{"compound": "Ba2InO3F", "space_group": "P4/nmm", "system": "electrons", "method": "r2SCAN+SOC", "maximum S²σ/τ at 300 K [×10¹⁰ W/(m K² s)]": 2.8, "maximum S²σ/τ at 600 K [×10¹⁰ W/(m K² s)]": 8.8, "maximum S²σ/τ at 900 K [×10¹⁰ W/(m K² s)]": 17}
{"compound": "Ce2(CN2)N2", "space_group": "P-3m1", "system": "300 K", "method": "DFT (r2SCAN)", "C_V [MJ/(m³ K)]": 2.03}